DFT results

## Cr2ZnC (space group P63/mmc)
DFT-r2SCAN results
plasma frequency: 3.02 eV
√⟨v_F²⟩: 2.79 ×10⁵ m/s
product of resistivity and mean free path: 15.5 ×10⁻¹⁶ Ω m²
minimum plasma frequency: 1.23 eV
Drude plasma energy (maximum over directions): 3.60 eV
product of resistivity and electron mean free path along the most favourable axis: 11.0 ×10⁻¹⁶ Ω m²

## orthorhombic Hf2Ir2Al (space group Immm)
DFT-r2SCAN results
plasma frequency: 4.38 eV
√⟨v_F²⟩: 4.67 ×10⁵ m/s
product of resistivity and mean free path: 13.6 ×10⁻¹⁶ Ω m²
minimum plasma frequency: 3.13 eV
Drude plasma energy (maximum over directions): 5.65 eV
product of resistivity and electron mean free path along the most favourable axis: 8.83 ×10⁻¹⁶ Ω m²